Computed values

orthorhombic La2GaAl3 in Fmmm by r²SCAN => reflectivity at 450 nm 50 %, reflectivity at 550 nm 47 %, reflectivity at 633 nm 46 %, reflectivity at 650 nm 46 %
BaSr2FeO5 in Immm, (001) surface, ending in Sr over O by r²SCAN => surface formation energy 0.98 J/m2
beta-zinc pyrovanadate in C2/m, electrons as charge carriers by r²SCAN + SOC => thermopower at 900 K for a doping level of 1e+18 cm⁻³ -831 uV/K, thermopower at 900 K for a doping level of 1e+19 cm⁻³ -633 uV/K, thermopower at 900 K for a doping level of 1e+20 cm⁻³ -435 uV/K, thermopower at 900 K for a doping level of 1e+21 cm⁻³ -240 uV/K
Ra2YMoO6 in Fm-3m, neutral Y-on-Ra antisite, 30-atom cell, from the pure elements by r²SCAN (remark: doubtful: the cell's symmetry or starting geometry may have kept it from a lower structure) => energy of formation 1.64 eV
orthorhombic Pt2Ga in Pnma by r²SCAN => absorption cross section per particle volume (C_abs/V) for a small sphere immersed in water, 400 to 700 nm 16 μm²/μm³, absorption cross section per particle volume (C_abs/V) for a small sphere immersed in water, 700 to 1350 nm 3.8 μm²/μm³
cubic Sr6SnO8 in Fm-3m, missing Sr atom by r²SCAN with HSE06 band edges => unpaired-spin count for q = +2 2, unpaired-spin count for q = +1 1, unpaired-spin count for q = 0 0.00, unpaired-spin count for q = -1 1, unpaired-spin count for q = -2 0.00
Ti4Ta4CrMo in P-1 by r²SCAN => lowest optical-branch frequency at the BZ center (negative for an imaginary mode) 89.22 cm⁻¹
CdPbAsP in Cc, (010) surface, 8.6 Å film by WC (remark: doubtful: it includes the strain energy of another functional's geometry) => surface formation energy 0.57 J/m2
cubic SiAs4Se8 in F-43m, Si-on-As antisite defect by r²SCAN+rVV10 with HSE06 band edges => ZPL (h⁺ capture at q = -1) 0.78 eV, reorganization energy for hole capture by the q = -1 defect 0.24 eV, average phonon energy for hole capture in charge state -1 23 meV, lower limit of the Huang-Rhys parameter for hole capture at q = -1 10.2, classical barrier ΔEb for non-radiative hole capture in the -1 charge state 0.31 eV, PL band maximum ħω_max for radiative capture of a VBM hole in charge state -1 0.55 eV
PrAuIn in P-62m by r²SCAN => number of 5d electrons per praseodymium atom in filled states 2.2, EF-referenced center of mass of the occupied Pr 5d partial DOS -2.35 eV, number of 5d electrons per gold atom in filled states 9.5, EF-referenced center of mass of the occupied Au 5d partial DOS -5.06 eV, number of 5s electrons per indium atom in filled states 1.2, EF-referenced center of mass of the occupied In 5s partial DOS -5.70 eV
TiF4 in Pnma, Nb on Ti's site, site 4c at 0.07 0.25 0.14 by r²SCAN+rVV10 with HSE06 band edges (remark: further charges may be stable) => luminescence band width at 300 K for capture of a hole by the defect with charge 0 0.68 eV
paramontroseite vanadium(IV) oxide(100) slab, O termination above V by r²SCAN => magnetic moment within the atomic spheres of the uppermost V atoms 0.64 Bohr magnetons
junction between β-In0.25Al0.75GaO3 and β-AlGaO3 on β-Ga2O3(−201) by a dielectric-dependent hybrid + SOC (remark: this method failed a lab check: barrier for holes) => valence band offset of β-In0.25Al0.75GaO3 with respect to β-AlGaO3 0.238 eV
monoclinic AuAgSn4 in P2/m by vdW-DF-cx => lowest optical-branch frequency at the BZ center (negative for an imaginary mode) 35.51 cm⁻¹
triclinic Cu2WO4 in P-1, substitutional F on the O site, site 2i at 0.49 0.45 0.66 by r²SCAN with HSE06 band edges => charge-state transition level (+1/0) referenced to the VBM 1.40 eV, charge-state transition level (+1/0) under the CBM 0.93 eV, charge-state transition level (0/-1) referenced to the VBM 1.89 eV, charge-state transition level (0/-1) under the CBM 0.45 eV
tetragonal Ta2Be(332) slab in I4/mcm by r²SCAN => surface formation energy 3.01 J/m2